Computed values

crystal; symmetry; theory; thermal pressure coefficient along the a axis at 300 K [MPa/K]; b-axis thermal pressure coefficient at 300 K [MPa/K]; thermal pressure coefficient along the c axis at 300 K [MPa/K]
LiTaO2; P6_3/mmc, hexagonal; r²SCAN; 5.3; 5.3; 5.3
Bi2OS2; P4/nmm, tetragonal; r2SCAN+rVV10; 4.0; 4.0; 2.3